DFT results

δ-germanium disulphide (I4<sub>1</sub>/acd), S-on-Ge antisite defect / r²SCAN+rVV10 with HSE06 band edges / emission width at 300 K (hole capture at charge -1): 0.46 eV
lead(II) metasilicate (Pmmn) / DFT-HSE06 / mean electron mass: 0.45 m_e
SnTi<sub>2</sub> (P6<sub>3</sub>/mmc) / DFT-r2SCAN / density of states within about 0.2 eV of the Fermi level: 0.472 states/eV per atom / shear modulus (Hill average): 67.11 GPa / Young's modulus (Hill average): 170.3 GPa / elastic constant C11: 225.6 GPa / elastic constant C12: 105.1 GPa / elastic constant C13: 45.47 GPa
C16H20Mo6N6NiO22 (P-1) / DFT-HSE06 / theoretical band gap: 3.38 eV
CsSeS (P2<sub>1</sub>/c) / r²SCAN+rVV10 / energy above competing phases: 43 meV/atom
CuAg<sub>4</sub> (Cmcm), (100)-oriented surface, film thickness 5.9 Å / MACE-MPA-0 (machine-learned potential) / surface energy: 0.85 J/m2
GaAu<sub>2</sub>BaGe (P4/nmm) / DFT-r2SCAN / field gradient Vzz (Ba): 2.04 ×10²¹ V/m² / field gradient's asymmetry (Ba): 0.00 / quadrupole coupling size (Ba): 11.7 MHz / highest NQR line (Ba): 5.83 MHz / field gradient Vzz (Ga): -1.81 ×10²¹ V/m² / field gradient's asymmetry (Ga): 0.00
SnAg<sub>2</sub>La<sub>2</sub> (Immm) / DFT-r2SCAN / bulk modulus: 65 GPa
Nb3B2 (P4/mbm) / r²SCAN with the coupling to phonons / Sommerfeld coefficient γ in r2SCAN, with any correction for spin-orbit coupling: 3.86 mJ/(mol K²)
AlB2-type titanium diboride (P6/mmm), +2.4% (10-10) biaxial strain / AM05 / lowest optical phonon at the zone centre (negative if imaginary): 483.6 cm⁻¹
ZnPdF<sub>6</sub> (0001) (R-3) on top of MgBr<sub>2</sub> (0001) (P-3m1) / r²SCAN+rVV10 with HSE06 band edges / valence offset (film less substrate): -3.08 eV / conduction offset (film less substrate): -4.64 eV
C8H6I4 (P-1), at 1.5 GPa / r²SCAN+D3(BJ) / lattice constant a: 4.235 Å / lattice constant b: 7.527 Å / lattice constant c: 9.043 Å / density: 3.693 g/cm³ / mean distance to the nearest neighbour: 1.388 Å / shortest distance from H to its first shell of neighbours: 1.082 Å
zircon-type ZrSiO<sub>4</sub>, complex of a P dopant on a Si site and H at an interstitial site / DFT-HSE06 / metastable transition level above valence band (-1/-2): 5.49 eV / metastable transition level below conduction band (-1/-2): 0.96 eV
LuSBr (Pmmn), holes in the valence band / HSE06 + SOC / highest power factor over relaxation time (with a coefficient of at least 100 microvolt per K, 300 K): 4.9 ×10¹⁰ W/(m K² s)
C<sub>12</sub>H<sub>12</sub>AgK<sub>5</sub>N<sub>2</sub>O<sub>22</sub>S<sub>4</sub> (P-1) / r²SCAN+rVV10 / hydrostatic bulk modulus: 28.0 GPa
CuTi2O5 (C2/c) / r²SCAN+U / free path beyond which half of the heat is carried at 300 K by the Boltzmann equation in r2SCAN+U: 17.8 nm / share of the heat-carrying phonons' scattering that is by four-phonon collisions at 300 K by the Boltzmann equation in r2SCAN+U: 7.6 %
RbAuSe<sub>2</sub>O<sub>8</sub> (C2/m) / DFT-HSE06 / theoretical least direct gap: 3.19 eV / theoretical band gap with spin-orbit coupling: 3.27 eV / theoretical least direct gap with spin-orbit coupling: 3.27 eV
Rh<sub>4</sub>AsP (R-3m) / DFT-r2SCAN / electrons per atom (filled shells, Rh 4d): 8.2 / band centre from the Fermi level (filled shells, Rh 4d): -2.81 eV / electrons per atom (filled shells, As 4s): 1.5 / band centre from the Fermi level (filled shells, As 4s): -12.79 eV / electrons per atom (filled shells, As 4p): 3.3 / band centre from the Fermi level (filled shells, As 4p): -5.49 eV
BaIrGe3 (I4mm) / DFT-r2SCAN / absorption of a small sphere in water (400 to 700 nm): 18 μm²/μm³ / absorption of a small sphere in water (700 to 1350 nm): 4.6 μm²/μm³
C<sub>4</sub>H<sub>3</sub>KN<sub>2</sub>O<sub>4</sub> (C2/c) / r²SCAN+rVV10 / energy of formation: -0.52 eV/atom
AuSrO<sub>2</sub> (C2/m) / DFT-r2SCAN / density: 8.31 g/cm³ / energy above competing phases: 49 meV/atom / cohesive energy: 4.41 eV/atom
MnCo2Zn2 (R-3m) / DFT-r2SCAN / shear modulus: 62.6 GPa / Young's modulus: 163 GPa / Poisson ratio: 0.30 / density: 8.24 g/cm³ / hydrostatic bulk modulus: 136 GPa / universal anisotropy index: 4.9
Li3PaBr8 (R-3m) / r²SCAN+rVV10 / energy above hull: 50 meV/atom / cohesive energy: 3.58 eV/atom / density: 4.40 g/cm³ / formation energy with spin-orbit coupling: -1.617 eV/atom
UMoO5 (C2/c) / r²SCAN+U / net moment: 0.29 μB/atom
theta-Al2O3 (C2/m), Mg on Al's site, site 4i at 0.34 0 0.18 / DD-RSH-CAM (remark: further charges may be stable) / transition level above valence band (0/-1): 2.32 eV / transition level below conduction band (0/-1): 6.37 eV; vs measured: Al2O3 (phase not stated): defect level above the valence band 0.7 eV (for Mg, acceptor on Al site, hole release energy)
zinc fluorotitanate (R-3), Ti self-interstitial / r²SCAN with HSE06 band edges (remark: further charges may be stable) / transition level above valence band (+4/+3): 3.08 eV / transition level below conduction band (+4/+3): 3.47 eV / transition level above valence band (+2/+1): 5.29 eV / transition level below conduction band (+2/+1): 1.25 eV
Al<sub>2</sub>Cu<sub>2</sub>NiPtTi<sub>2</sub> (P-4m2) / DFT-r2SCAN (remark: doubtful: the average over energy may be far from the value at the Fermi level itself, and can even change the other way) / density of states within about 0.2 eV of the Fermi level: 0.434 states/eV per atom
YbOCl (R-3m), at 600 K / r²SCAN+rVV10 / median speed (heat carriers along the worst direction): 1.5 km/s / median lifetime (heat carriers along the worst direction): 64 ps
BiMgBaH (P3m1) / r²SCAN+rVV10 / bulk modulus: 35 GPa
AgNi<sub>3</sub>La<sub>2</sub>As<sub>4</sub> (P-4m2) / DFT-r2SCAN / plasma frequency: 3.13 eV / rms Fermi velocity: 4.17 ×10⁵ m/s / resistivity times mean free path: 22.7 ×10⁻¹⁶ Ω m² / lowest plasma frequency: 2.63 eV / highest plasma frequency: 3.35 eV / resistivity times mean free path along best axis: 19.3 ×10⁻¹⁶ Ω m²
AlMn<sub>4</sub>Zr<sub>5</sub> (Pmmm) / DFT-r2SCAN / nearest neighbours (Zr–Mn): 2.94 Å / nearest neighbours (Zr–Al): 2.97 Å
KTl2ReF8 (P2/m) / DFT-r2SCAN / volume: 20.6 Å³/atom